Computed values

According to PET-OMat-S (machine-learned potential), the nickel tin niobium oxide NiSnNb₂O₈ (space group No. 12) has a unit-cell volume of 341.5 Å³ and a number of formula units Z of 2.
According to r2SCAN meta-GGA, intermetallic MgAg₃Ga₂ (space group No. 65) has a conventional cell volume of 206.2 Å³ and a number of formula units Z of 2.
At the r2SCAN meta-GGA level, Y5O4F7 (space group C2) shows a volume of the conventional unit cell (64 atoms) of 829.4 Å³.
At the r2SCAN meta-GGA level, the barium gallium tantalum oxide Ba₂GaTaO₆ (space group No. 123) shows a cell volume V (Z = 1) of 133.1 Å³ and a volume per atom of 13.31 Å³.
At the r2SCAN meta-GGA level, the scandium niobium carbide Sc₆Nb₁₂C₁₇ (space group No. 162) shows a cell volume V of 419.7 Å³, a number of formula units Z of 1 and a volume per atom of 11.99 Å³.
At the DFT (PBEsol) level, the indium hafnium fluoride InHfF₅ (space group No. 44) shows a unit cell volume (14 atoms) of 296.2 Å³ and a volume per atom of 21.16 Å³.
At the r2SCAN meta-GGA level, AgCaO₉P₃ (space group No. 2) shows a cell volume V of 355.9 Å³ and a number of atoms in the cell of 28.
At the PET-OMat-S (machine-learned potential) level, CGeSi₆ (space group No. 6) shows a unit-cell volume (Z = 1) of 143.0 Å³.
According to r²SCAN+rVV10, Zn4SnO5 (space group Pca21) has a cell volume (Z = 8) of 1066 Å³.
At the r²SCAN+U level, CrLi₄O₁₂SbW₂ (space group No. 1) shows a cell volume of 199.6 Å³ and a number of formula units Z of 1.
According to DFT (PBEsol), Pd4GeSi3 (space group R3) has a volume of the conventional unit cell (hexagonal axes) of 345.1 Å³ and a number of formula units Z of 3.
According to DFT-LDA, Ti2Ni2GeSi (space group Pmn21) has a cell volume V (12 atoms) of 154.0 Å³ and a volume per atom of 12.83 Å³.
At the MACE-MPA-0 (machine-learned potential) level, the scandium indium yttrium nitride ScIn₂YN₄ (space group No. 25) shows a unit-cell volume (8 atoms) of 131.3 Å³.
According to PET-OMAD-S (machine-learned potential), Sc3S2 (space group R-3m) has a cell volume V (hexagonal axes) of 282.3 Å³ and a number of atoms in the cell of 15.
At the DFT-LDA level, intermetallic CdAu₂Ag₆Zn₃ (space group No. 12) shows a cell volume of 377.0 Å³ and a number of formula units Z of 2.
According to r²SCAN+rVV10, AlSn2Se5F (space group Cm) has a cell volume (Z = 10) of 2250 Å³.
At the r2SCAN meta-GGA level, La3CrTiN6 (space group Cm) shows a volume of the conventional unit cell (Z = 2) of 312.6 Å³.
According to r²SCAN+rVV10, the sodium indium telluride NaInTe (space group No. 63) has a volume of the conventional unit cell (12 atoms) of 376.1 Å³.
At the r²SCAN+U+rVV10 level, Ruddlesden–Popper K₂La₂O₁₀Ti₃ shows a unit cell volume (34 atoms) of 443.7 Å³.
According to DFT (PBEsol), the yttrium scandium nitride YScN₂ (space group No. 227) has a volume of the conventional unit cell of 814.4 Å³ and a number of formula units Z of 16.
According to DFT-LDA, Cd₃S₂Se (space group No. 10) has a unit cell volume (12 atoms) of 243.7 Å³ and a volume per atom of 20.31 Å³.
At the rev-vdW-DF2 level, AlIn3Sb3N (space group R3m) shows a unit cell volume (hexagonal axes, 24 atoms) of 684.2 Å³.
At the r²SCAN+rVV10 level, Y6SiAs2Te3 (space group C2/m) shows a cell volume (Z = 2) of 643.7 Å³.
According to r²SCAN+SOC, intermetallic Al₅GaSn (space group No. 123) has a conventional cell volume of 132.4 Å³ and a number of formula units Z of 1.
According to r2SCAN meta-GGA, As₅Bi₂Ga₆In (space group No. 44) has a cell volume (28 atoms) of 727.8 Å³ and a volume per atom of 25.99 Å³.
At the r2SCAN meta-GGA level, the lithium thallium oxide LiTlO₂ (space group No. 141) shows a cell volume (16 atoms) of 191.2 Å³.
At the DFT (PBE) level, BaO₆SbTa (space group No. 216) shows a conventional cell volume of 515.3 Å³ and a number of formula units Z of 4.
At the r²SCAN+U level, the cesium potassium molybdenum fluoride Cs₂KMoF₆ (space group No. 225) shows a unit cell volume of 783.6 Å³ and a number of formula units Z of 4.
At the r2SCAN meta-GGA level, AcNiC2 (space group Pmc21) shows a unit-cell volume of 120.2 Å³, a number of atoms in the cell of 8 and a volume per atom of 15.02 Å³.
According to DFT-LDA, cubic F₂Sr (space group No. 225) has a unit cell volume of 182.2 Å³ and a number of formula units Z of 4.
According to DFT (PBE), GeSi (space group No. 44) has a unit cell volume of 264.5 Å³ and a number of formula units Z of 6.
According to DFT (PBEsol), alpha-Sn (space group Fd-3m) has a unit cell volume (8 atoms) of 277.5 Å³ and a volume per atom of 34.69 Å³.